First-principles data

Task: estimate the r²SCAN+rVV10 result for Ba3SrTe4 in Cmmm (at 600 K).
Answer: lattice thermal conductivity (κl) along [100] 2.8 W/m-K, lattice thermal conductivity κl in the b direction 2.6 W/m-K and lattice thermal conductivity along the c axis 3.0 W/m-K

Q: What does r²SCAN+U give for CrTiAsO6 in P-31c, no. 163 (at 600 K)?
A: The lattice thermal conductivity is 6.5 W/m-K, the lattice thermal conductivity without isotope scattering is 6.5 W/m-K, the phonon thermal conductivity for a grain size of 100 nm is 4.9 W/m-K, the lattice component of thermal diffusivity is 1.7 mm²/s, the isochoric heat capacity Cv is 3.82 MJ/(m³ K) and the heat-capacity-weighted anharmonic phonon linewidth as a percentage of frequency is 3.7.

Task: estimate the DFT-r2SCAN result for LaMn2SiN in Cmcm (at 600 K).
Answer: lattice thermal conductivity (κl) along [100] 5.1 W/m-K, lattice thermal conductivity κl in the b direction 4.6 W/m-K and lattice thermal conductivity along the c axis 5.2 W/m-K

In experiments on SiC (phase not stated), the thermal conductivity is 4.9 W/(cm K), or 490 W/(m K) (300 K).
Q: What does DFT-r2SCAN give for 15R-carborundum (at 300 K)?
A: The lattice thermal conductivity is 380 W/m-K, the lattice thermal conductivity without isotope scattering is 430 W/m-K, the phonon thermal conductivity for a grain size of 100 nm is 89 W/m-K, the lattice component of thermal diffusivity is 180 mm²/s, the isochoric heat capacity Cv is 2.15 MJ/(m³ K) and the heat-capacity-weighted anharmonic phonon linewidth as a percentage of frequency is 0.13.